{"compound": "MgPd₆Ag₃", "space_group": "P2₁/m", "method": "DFT (r2SCAN)", "states at the Fermi level [per eV per atom]": 0.49}
{"compound": "Ti₂Nb₃Cu₂", "space_group": "C2/m", "method": "DFT (r2SCAN)", "states at the Fermi level [per eV per atom]": 0.92}
{"compound": "Ag₂PF₆", "space_group": "C2/c", "method": "DFT (r2SCAN)", "states at the Fermi level [per eV per atom]": 0.012}
{"compound": "MoGaAl₄", "space_group": "P6₃22", "method": "DFT (r2SCAN)", "states at the Fermi level [per eV per atom]": 0.15}